First-principles data

When Cu2HgO3 (C2/c) is calculated with r2SCAN meta-GGA, the current spin polarization along the optimal direction is 0.00 %, the maximum altermagnetic spin splitting is 0.00 eV, the mean altermagnetic band splitting is 0.000 eV and the energy of the lowest non-altermagnetic order relative to the lowest altermagnetic order is -15.9 meV per magnetic atom.

We ran r2SCAN meta-GGA on BiRuO4 (No. 4) (remark: not an altermagnet) and found that its current spin polarization along the optimal direction is 0.00 %, its maximum altermagnetic spin splitting is 0.00 eV and its mean altermagnetic band splitting is 0.000 eV.

When BiBeRuO5 (No. 2) is calculated with r2SCAN meta-GGA (remark: not an altermagnet, but too close in energy to one to be ranked), the current spin polarization along the optimal direction is 0.00 %, the maximum altermagnetic spin splitting is 0.00 eV and the mean altermagnetic band splitting is 0.000 eV.